Calculated properties

sodium thallium iodide (Na3TlI4) (Cmmm, orthorhombic) | DFT (LDA) | formation energy per atom -1.34 eV per atom
manganese germanide (Mn2Ge) (P63/mmc, hexagonal) | rev-vdW-DF2 | magnetization M 1.39 μB per atom
manganese cobalt arsenide (MnCoAs) (Pnma, orthorhombic) | DFT (r2SCAN) | B0 90 GPa
ZnAgAsO4 (I-4, tetragonal), -0.75% biaxial strain in the (001) plane | HISS | calculated minimum direct band gap 4.291 eV